Calculated properties

| formula | space group | functional | formation energy relative to the convex hull [meV/atom] | cohesive energy (E_coh) [eV per atom] | density of states at the Fermi energy [per eV per atom] | bare electronic specific heat coefficient γ [mJ/(mol K²)] | density ρ [g/cm^3] | E_form (SOC) [eV per atom] |
|---|---|---|---|---|---|---|---|---|
| Hf4CS5 | No. 12 | r2SCAN | 41 | 6.42 | 0.30 | 7.0 | 7.83 | -1.634 |